First-principles data

* junction between ZnSe0.3125S0.6875 and Cd0.3125Mg0.6875S0.4375Se0.5625, pseudomorphic on GaAs(001): HSE06 + SOC CBO (Cd0.3125Mg0.6875S0.4375Se0.5625 relative to ZnSe0.3125S0.6875) -0.157 eV, theoretical bandgap of ZnSe0.3125S0.6875 2.679 eV, theoretical bandgap of Cd0.3125Mg0.6875S0.4375Se0.5625 2.831 eV
* AlAs0.125Sb0.875/AlSb on AlSb(001): HSE06 + SOC CBO (AlSb relative to AlAs0.125Sb0.875) 0.132 eV, VBO (AlAs0.125Sb0.875 relative to AlSb) -0.008 eV, theoretical bandgap of AlAs0.125Sb0.875 1.419 eV, theoretical bandgap of AlSb 1.543 eV
* junction between ZnTe0.3125S0.6875 and MgTe0.0625S0.9375, pseudomorphic on GaAs(001): HSE06 + SOC CBO (MgTe0.0625S0.9375 relative to ZnTe0.3125S0.6875) 0.430 eV, VBO (ZnTe0.3125S0.6875 relative to MgTe0.0625S0.9375) 1.167 eV, theoretical bandgap of ZnTe0.3125S0.6875 2.033 eV, theoretical bandgap of MgTe0.0625S0.9375 3.631 eV
* AlAs0.75Sb0.25/In0.25Al0.4375Ga0.3125As on AlAs0.75Sb0.25(001): HSE06 + SOC CBO (In0.25Al0.4375Ga0.3125As relative to AlAs0.75Sb0.25) -0.137 eV, VBO (AlAs0.75Sb0.25 relative to In0.25Al0.4375Ga0.3125As) 0.020 eV, theoretical bandgap of AlAs0.75Sb0.25 1.620 eV, theoretical bandgap of In0.25Al0.4375Ga0.3125As 1.503 eV